Simulation summary

Y6CdSi2S14 in P3 by r2SCAN → V_zz at the Cd nucleus 0.45 ×10²¹ V/m², quadrupole asymmetry parameter for cadmium 0.00